compound, space group, system, functional, ΔEf(H⁺) for EF at the donor level of hydrogen [eV]
InAlO3, R-3, interstitial H, "derived from HSE06, and from a hydrogen-like model (on r2SCAN's band mass), and from the study of a defect (r2SCAN, against HSE06's band edges)", 2.43